Task: estimate the r2SCAN+rVV10 result for KH2PO4 [P-1].
Answer: cell volume V 376.0 Å³ and number of atoms in the cell 32

Task: estimate the PBEsol+SOC result for MgPtSn [No. 216].
Answer: cell volume V 246.6 Å³, number of atoms in the cell 12 and volume per atom 20.55 Å³

Q: What does r2SCAN+rVV10 give for ordered Hg₀.₅Zn₀.₅Te [No. 33]?
A: The cell volume V is 499.0 Å³, the number of atoms in the cell is 16 and the volume per atom is 31.18 Å³.

Task: estimate the r²SCAN result for MgLa₂SiO₆ [No. 148].
Answer: cell volume V (hexagonal axes, 30 atoms) 331.8 Å³

Q: What does PBEsol give for Sm₃Hg₅ [No. 63]?
A: The cell volume V (32 atoms) is 787.8 Å³.

Task: estimate the r²SCAN result for SnTaNbS₆ [No. 8].
Answer: cell volume V 437.8 Å³ and number of formula units Z 2

Task: estimate the r²SCAN result for Li₄OsO₅ [No. 87].
Answer: cell volume V 171.2 Å³ and number of atoms in the cell 20

Q: What does PBE give for AuGaBi₂ [No. 123]?
A: The cell volume V is 100.2 Å³ and the number of formula units Z is 1.